Calculated properties

NiFeO4H2 (Cc)
functional: r2SCAN+U
conventional cell volume (Z = 4): 253.4 Å³
volume per atom: 7.920 Å³

Tl2IBr (P63/mmc)
functional: r2SCAN meta-GGA
conventional cell volume (8 atoms): 323.4 Å³

Hg8Sb3O4F15 (P-1)
functional: r2SCAN meta-GGA
conventional cell volume (Z = 1): 550.8 Å³
volume per atom: 18.36 Å³

Sn2TiBaO6 (P4mm)
functional: GGA-PBEsol
conventional cell volume (10 atoms): 131.3 Å³
volume per atom: 13.13 Å³

half-Heusler MnNiSb (F-43m)
functional: r2SCAN meta-GGA
conventional cell volume: 204.4 Å³
number of formula units Z: 4

Pd2AgZn (P-1)
functional: r2SCAN meta-GGA
conventional cell volume (4 atoms): 60.54 Å³

Li3CdSc8Ni4 (I4/mmm)
functional: PET-OMat-S (machine-learned potential)
conventional cell volume (Z = 2): 601.6 Å³

GaPd2La (P63/mmc)
functional: DFT-LDA
conventional cell volume (8 atoms): 155.1 Å³

In7Te (Fm-3m)
functional: r2SCAN+rVV10
conventional cell volume: 876.2 Å³
number of atoms in the cell: 32
volume per atom: 27.38 Å³

In4SbN3 (P-43m)
functional: r2SCAN+D3(BJ)-ATM
conventional cell volume (Z = 1): 155.4 Å³

HfZn2SiO6 (R3)
functional: r2SCAN meta-GGA
conventional cell volume (hexagonal axes): 297.6 Å³
number of atoms in the cell: 30
volume per atom: 9.921 Å³

PdPtSi2 (Pmn21)
functional: DFT-LDA
conventional cell volume (8 atoms): 116.4 Å³
volume per atom: 14.55 Å³

AgInSnTe4 (I-4)
functional: r2SCAN+rVV10
conventional cell volume: 477.4 Å³
number of formula units Z: 2

Ta2AuAl (P4/mmm)
functional: r2SCAN meta-GGA
conventional cell volume: 67.25 Å³
number of atoms in the cell: 4
volume per atom: 16.81 Å³

NbHfSiN (R3m)
functional: MACE-MPA-0 (machine-learned potential)
conventional cell volume (hexagonal axes, Z = 3): 173.4 Å³
volume per atom: 14.45 Å³

Zr6Pb2O (P4/mnc)
functional: r2SCAN meta-GGA
conventional cell volume (Z = 2): 369.4 Å³